Calculated properties

3R-MoS2 (R3m), holes by PBEsol on HSE06 bands (remark: The mobility isn't shown to be converged with the carriers' mesh of wavevectors) → μ_drift (300 K) 340 cm²/(V s), weighted mobility (T = 300 K) 200 cm²/(V s), diffusion coefficient D at 300 K 8.8 cm²/s, momentum scattering time (300 K) 140 fs, conductivity mass (300 K) 0.71 m_e, total DOS mass m_d* at T = 300 K 0.70 m_e